Simulation summary

crystal; symmetry; system; functional; remark; result; measured
NpSnBr6; P-31c; 237Np Mössbauer spectrum; r2SCAN meta-GGA; -; isomeric shift of Np referred to NpAl2 0.00 mm/s; -
Rb2CuPS4; Fddd; -; r2SCAN+rVV10; -; "electric field gradient (EFG) Vzz at rubidium nuclei 5.34 ×10²¹ V/m²; electric field gradient asymmetry η at the rubidium nucleus 0.54; Rb quadrupolar coupling magnitude 17.2 MHz; highest nuclear quadrupole resonance frequency of rubidium 9.03 MHz; electric field gradient (EFG) Vzz at copper nuclei -0.61 ×10²¹ V/m²; electric field gradient asymmetry η at the copper nucleus 0.89"; -
K2NiF4-type barium orthostannate; -; -; QSGW; -; theoretical energy gap 5.66 eV; -
Hf3Se2; I4/mmm; -; r2SCAN meta-GGA; -; ħω_max 26 meV; -
Ca2Ni4InSn3; P-4m2; -; r2SCAN meta-GGA; -; "In quadrupolar coupling magnitude 46.8 MHz; highest nuclear quadrupole resonance frequency of indium 7.79 MHz"; -
Sn3GeO8; Immm; -; r2SCAN meta-GGA; -; "B/G 2.09; speed of sound (longitudinal) 7.18 km/s; transverse sound velocity 3.88 km/s; average speed of sound 4.33 km/s; Debye temperature (ΘD) 574 K; amorphous limit of the lattice thermal conductivity 1.6 W m-1 K-1"; -
MoCr4Pt; F-43m; -; r2SCAN meta-GGA; -; "partial DOS of Mo 4d states at EF per eV and Mo atom 1.30; partial DOS of Cr 3d states at EF per eV and Cr atom 0.92; partial DOS of Pt 5d states at EF per eV and Pt atom 0.63"; -
Ba2Pd6SbAs; R-3m; -; r2SCAN meta-GGA; -; formation energy per atom -0.71 eV atom⁻¹; -
WO3; R-3c; -; r2SCAN shifted to the HSE06 gap; -; "refractive index perpendicular to the c axis at 589 nm 2.90; refractive index along the c axis at 589 nm 2.94"; WO3 (P21/c): refractive index 2.5 (single crystal, 298 K, mean of principal indices, modified Chaulnes method)
Nd3FeO6; Cmc2_1; -; r2SCAN+U; -; "average Bader charge of Nd 2.19 e; average Bader charge of Fe 1.73 e; average Bader charge of O -1.39 e"; -
triclinic niobium trisulfide; -; sheet, 2-layer stack; HSE06+D3; -; cleavage energy 0.29 J m-2; -
Rb2(OH)Br; P21/m; O vacancy; r2SCAN+rVV10 with HSE06 band edges; further charges may be stable; "zero-phonon line energy E_ZPL for capture of an electron by the defect with charge +2 3.01 eV; Franck–Condon shift for electron capture at charge +2 1.96 eV; Eem (radiative e⁻ capture, initial charge +2) 1.05 eV; emission bandwidth at 300 K for electron capture by a center of charge +2 0.75 eV"; -